{"compound": "rock salt TaC", "space_group": "No. 225", "system": "[110] axis strained uniaxially by +3%", "method": "HSE06 hybrid DFT", "average DOS within approximately ±0.2 eV of the Fermi level [states/eV per atom]": 0.257, "⟨vF⟩ [10⁵ m/s]": 11.59, "stress along the uniaxial loading direction (positive for tension) [GPa]": 15.12}
{"compound": "monoclinic Sc3Sb2Se", "space_group": "No. 12", "method": "r2SCAN+rVV10", "mean atomic volume [Å³/atom]": 23.5}
{"compound": "rhombohedral SmOF", "space_group": "No. 166", "system": "chlorine replacing oxygen (Cl_O), in the growth limit that most favours this defect", "method": "r2SCAN with HSE06 band edges", "defect formation energy at the valence band maximum (q = +1) [eV]": -2.48, "defect formation energy at the valence band maximum (q = -1) [eV]": 8.23}
{"compound": "AuCrSnS3", "space_group": "Cmcm", "method": "r2SCAN meta-GGA", "DOS effective mass md* of the conduction band [m0]": 4.8, "Nc at 300 K [cm^-3]": 2.6e+20, "energy of the next same-spin conduction band above the lowest conduction band [eV]": 0.00, "hole effective mass mp* [m0]": 1.4, "DOS effective mass m*_DOS (holes) [m0]": 2.2, "valence band effective density of states Nv at 300 K [cm^-3]": 8e+19}
{"compound": "monoclinic BaZr2O5", "space_group": "No. 12", "system": "conduction electrons", "method": "r2SCAN+SOC", "Seebeck coefficient α for a doping density of 1e+18/cm³ at 900 K [uV/K]": -664, "Seebeck coefficient α for a doping density of 1e+19/cm³ at 900 K [uV/K]": -466, "Seebeck coefficient α for a doping density of 1e+20/cm³ at 900 K [uV/K]": -271, "Seebeck coefficient α for a doping density of 1e+21/cm³ at 900 K [uV/K]": -99}
{"compound": "hexagonal Zr2PtAuAl2", "space_group": "No. 187", "method": "r2SCAN meta-GGA", "4d orbital population per Zr atom (occupied states)": 3.0, "centroid of the occupied Zr 4d PDOS (EF = 0) [eV]": -2.38, "5d orbital population per Pt atom (occupied states)": 8.9, "centroid of the occupied Pt 5d PDOS (EF = 0) [eV]": -3.92, "5d orbital population per Au atom (occupied states)": 9.5, "centroid of the occupied Au 5d PDOS (EF = 0) [eV]": -5.61}
{"compound": "orthorhombic MnPt14Ga", "space_group": "No. 38", "method": "r2SCAN meta-GGA", "absolute value of the spin moment μS at the Mn site (SOC included) [Bohr magnetons]": 4.01}
{"compound": "monoclinic Ga6AlBP4Sb4", "space_group": "No. 8", "method": "DFT (PBEsol)", "enthalpy of mixing ΔH_mix from the R3m end members Ga3AlP2Sb2 and Ga3BP2Sb2 [meV atom⁻¹]": 1.689}